Computed values

According to PET-OMat-S (machine-learned potential), ZrTiSe$_{4}$ (P4/mmm, no. 123) has a unit-cell volume of 135.4 Å³ and a number of formula units Z of 1.
According to rSCAN, ZrC$_{2}$ (P6/mmm, no. 191) has a cell volume of 29.27 Å³ and a number of formula units Z of 1.
According to LDA, AlB2-type manganese diboride has a cell volume V of 21.62 Å³ and a number of formula units Z of 1.
According to SevenNet-l3i5 (machine-learned potential), rhombohedral Mg2CaHgS4 (R3m) has a volume of the conventional unit cell (hexagonal axes) of 488.3 Å³ and a number of atoms in the cell of 24.
At the r²SCAN level, CrNb$_{3}$C$_{2}$N$_{2}$ (P3m1, no. 156) shows a cell volume V of 83.59 Å³, a number of atoms in the cell of 8 and a volume per atom of 10.45 Å³.
According to PBEsol, Ti$_{3}$RuCd$_{2}$ (P4/mmm, no. 123) has a volume of the conventional unit cell (6 atoms) of 100.6 Å³.
At the PET-MAD-S 1.6+D3(BJ) (machine-learned potential) level, Cd$_{4}$TeS$_{3}$ (P-43m, no. 215) shows a unit cell volume (8 atoms) of 217.3 Å³.
At the r²SCAN level, AuCrTe2 (Cm) (remark: not the ground state) shows a unit cell volume (8 atoms) of 208.5 Å³ and a volume per atom of 26.06 Å³.
At the r²SCAN level, Ba$_{2}$Zn$_{2}$Ga$_{3}$ (C2/m, no. 12) shows a unit cell volume of 374.9 Å³ and a number of formula units Z of 2.
According to rev-vdW-DF2, TaTiVSnS$_{8}$ (P2/m, no. 10) has a unit cell volume of 238.3 Å³ and a number of atoms in the cell of 12.
According to PET-MAD-S 1.6 (machine-learned potential), TiRh$_{6}$Au$_{2}$ (Immm, no. 71) has a unit cell volume (18 atoms) of 264.1 Å³.
According to r2SCAN+rVV10, InSe$_{3}$ (P1, no. 1) has a volume of the conventional unit cell (Z = 2) of 231.2 Å³.
At the r2SCAN+rVV10 level, Rb2K2NiH4 (I4/mmm) shows a unit-cell volume (18 atoms) of 395.6 Å³.
According to PBEsol, imiterite (Ag2HgS2) (P21/c) has a cell volume V of 196.9 Å³, a number of formula units Z of 2 and a volume per atom of 19.69 Å³.
According to PBE+SOC, rock salt germanium selenide has a cell volume V of 181.8 Å³ and a number of formula units Z of 4.
At the HSE06 level, Cd5Se4Te (I4/mmm) shows a conventional cell volume of 481.3 Å³, a number of formula units Z of 2 and a volume per atom of 24.06 Å³.
According to r²SCAN, rock salt magnesium telluride has a unit cell volume (8 atoms) of 210.5 Å³ and a volume per atom of 26.31 Å³.
According to PBE, LiBO2 (P21/c) has a unit cell volume (16 atoms) of 158.1 Å³.
At the r2SCAN+rVV10 level, MnPtO$_{3}$ (Pnma, no. 62) shows a unit cell volume (Z = 4) of 211.6 Å³.
At the r²SCAN level, LaScPt2Ge2 (P-3m1) shows a cell volume V (6 atoms) of 119.3 Å³ and a volume per atom of 19.89 Å³.
According to r²SCAN, ZrMoCN (P31m, no. 157) has a unit cell volume (12 atoms) of 145.8 Å³.
At the PBEsol level, BaAuAlGe$_{2}$ (I4mm, no. 107) shows a unit cell volume (Z = 2) of 220.8 Å³.
According to PET-OMat-S (machine-learned potential), Nb$_{3}$Se$_{4}$ (P6$_{3}$/m, no. 176) has a unit-cell volume (Z = 2) of 313.0 Å³.
At the r²SCAN level, Ru$_{4}$Pt (Immm, no. 71) shows a unit cell volume (10 atoms) of 139.5 Å³.